r2SCAN predicts that melt-quenched amorphous Si-Al-Ca-O-N (cation ratio Si:Al:Ca = 87:7:6, N/(N+O) = 0.76) (remark: a learned potential made the glass) has a static dielectric constant ε0 of 8.583.
r2SCAN predicts that melt-quenched amorphous Si-Al-B-O-N (cation ratio Si:Al:B = 57:34:9, N/(N+O) = 0.25) (remark: a learned potential made the glass) has a static dielectric constant ε0 of 6.251.
r2SCAN predicts that amorphous Zn41In29Si23Sn7 oxide (remark: a learned potential made the glass) has a static dielectric constant ε0 of 11.527.
r2SCAN gives melt-quenched amorphous Sn0.54Hf0.26Ga0.2Ox (remark: a learned potential made the glass) a static dielectric constant ε0 of 14.8.